Computed values

[DFT-r2SCAN] ordered Mg₀.₇₅Cd₀.₂₅S (space group P4̄3m, cubic): formation energy per atom = -1.44 eV atom⁻¹
[DFT-r2SCAN] ScFeSi₃ (space group I4mm, tetragonal): formation energy per atom = -0.38 eV atom⁻¹
[DFT-HSE06] Mo₂AsS₂ (space group P2₁/m, monoclinic) (remark: doubtful: it includes the strain energy of another functional's geometry): formation energy per atom = -0.65 eV atom⁻¹
[r2SCAN+rVV10] Cu₂ZnSi₀.₆₆₇Ge₀.₃₃₃Te₄ (space group I4̄2m, tetragonal), chemically disordered alloy: formation energy per atom = -0.20 eV atom⁻¹